DFT results

Within HSE06 hybrid DFT, W3Ta3Al2 (space group Pmm2) is found to have a N(E) within ~0.4 eV of E_F of 0.688 states/eV per atom and a largest normal-mode wavenumber at the simulation cell's Brillouin-zone center of 337.9 1/cm.
copper cadmium germanium selenide (space group Pc, no. 7) was studied in r2SCAN meta-GGA, where its electron effective mass m* equals 0.06 m₀.